DFT results

r2SCAN+rVV10 run on Y2SiO5(20-1) [C2/c] covered by K(110) [Im-3m] finished: smallest cross-interface atomic separation = 2.62 Å, interfacial dipole shift = -0.0368 eV
GGA-PBEsol run on ScPdCuGe2 (I-4m2), -3.6% biaxial strain in the (001) plane (remark: without LO-TO splitting) finished: highest Γ-point phonon frequency = 310 cm-1
r2SCAN+D3(BJ) run on Ba2LaNbO6 (C2/m, no. 12) finished: lowest ω_opt(Γ) (< 0 if imaginary) = 65.44 cm-1, average high-frequency dielectric constant = 4.495, n∞ (orientational average) = 2.120
r²SCAN run on Zr4In2CN (P-3m1, no. 164) finished: main component Vzz of the EFG tensor at N = -0.46 ×10²¹ V/m², electric field gradient asymmetry η at the nitrogen nucleus = 0.00, absolute value of the nuclear quadrupole coupling constant of nitrogen = 0.226 MHz, maximum nitrogen nuclear quadrupole resonance (NQR) frequency = 0.170 MHz
r²SCAN run on BaMnPF (P4/nmm) finished: maximum spin moment within an atomic sphere = 3.85 μB
r²SCAN run on LaNiPtAl2 (P4/nmm, no. 129) finished: unscreened free-electron (Drude) plasma energy = 4.19 eV, unscreened plasma energy (minimum over polarisation directions) = 2.67 eV, position of the lowest plasmon resonance = 13.89 eV, localised surface plasmon Q factor (−ε1/ε2) for 633 nm light = 0.46, total solar absorptance of an opaque surface = 38 %, visible light transmittance of a 10 nm film = 34 %
r²SCAN run on Ca2Lu2Sn2O (I4/mmm, no. 139) finished: volume = 24.9 A^3/atom
r²SCAN run on MgInGaTe4 (I-4, no. 82) finished: powder d_eff = 64.0 pm/V, largest second-harmonic generation d coefficient for all-parallel polarisations = 87.4 pm/V, Miller coefficient = 0.207 pm/V